DFT-HSE06 run on pyrochlore yttrium hafnate (Fd-3m, #227), window: 120 400 finished: HSE06 frequency of the most intense Raman mode in the 120–400 cm⁻¹ range = 308 cm^-1, HSE06 differential Raman cross section per unit volume of the most intense peak between 120 and 400 cm⁻¹ = 132.9 10⁻⁹ per cm and steradian, total Raman dS/dΩ (HSE06, non-LO modes, 120–400 cm⁻¹) = 159.9 10⁻⁹ per cm and steradian, fraction of the full spectrum's integrated Raman intensity due to the strongest line from 120 to 400 cm⁻¹, calculated with HSE06 = 59 %, highest Γ-point phonon frequency without LO–TO splitting (HSE06) = 806 cm^-1